Calculated properties

Formula  Symmetry  Method  Theoretical min. direct gap [eV]  Crystal density [g/cm3]
Li2GaBSe4  I-4, tetragonal  HSE06  3.47  4.12